DFT results

formula & symmetry & functional & real part of the refractive index for E ∥ a at 589 nm & index of refraction along b at a wavelength of 589 nm & n (E ∥ c, λ = 589 nm) \\
\hline
CsCuNiF5 & Imma & r2SCAN+U shifted to the HSE06 gap & 1.54 & 1.58 & 1.59 \\